Computed values

| formula | symmetry | theory | result |
|---|---|---|---|
| NaPm(SeO4)2 | I-4m2 | r²SCAN | volume of the conventional unit cell 333.1 Å³; number of atoms in the cell 24 |
| Ag2AuZn3 | R-3m | MACE-MPA-0 (machine-learned potential) | volume of the conventional unit cell (hexagonal axes) 298.8 Å³; number of formula units Z 3 |
| FePdP | P-62m | r²SCAN | volume of the conventional unit cell 114.8 Å³; number of formula units Z 3; volume per atom 12.75 Å³ |
| BaSiCl6 | Fm-3m | PET-MAD-S 1.6 (machine-learned potential) | volume of the conventional unit cell (Z = 4) 1154 Å³ |
| α-W | - | r²SCAN | volume of the conventional unit cell 31.81 Å³; number of atoms in the cell 2; volume per atom 15.90 Å³ |
| PbTiO3 | I4/mcm | MACE-MPA-0+D3(BJ) (machine-learned potential) | volume of the conventional unit cell (Z = 4) 246.3 Å³ |
| LaNiGe2 | Cmcm | r2SCAN+rVV10 | volume of the conventional unit cell 305.6 Å³; number of formula units Z 4 |
| LiMnScWO6 | R3 | r²SCAN | volume of the conventional unit cell (hexagonal axes) 327.9 Å³; number of formula units Z 3; volume per atom 10.93 Å³ |
| SnWO4 | Cc | r²SCAN | volume of the conventional unit cell (24 atoms) 384.7 Å³ |
| Cs2PbO3 | Cmcm | MACE-MPA-0 (machine-learned potential) | volume of the conventional unit cell 563.2 Å³; number of formula units Z 4 |
| ZrTi3C4 | Pm-3m | HISS+SOC | volume of the conventional unit cell 85.62 Å³; number of atoms in the cell 8 |
| orthorhombic ZnGeN2 | Pna21 | HSE06 | volume of the conventional unit cell (16 atoms) 181.8 Å³ |
| Cs2Ru4As3P | Amm2 | PBEsol | volume of the conventional unit cell 463.4 Å³; number of formula units Z 2 |
| In4Se3S | P-6m2 | PBE+D3(BJ) | volume of the conventional unit cell 452.0 Å³; number of formula units Z 2 |
| Si5C3Ge2 | R3m | GFN1-xTB (tight binding) | volume of the conventional unit cell (hexagonal axes) 493.1 Å³; number of formula units Z 3 |
| ordered Ba0.5Ca0.5 | P4/mmm | BLYP | volume of the conventional unit cell (2 atoms) 102.5 Å³; volume per atom 51.25 Å³ |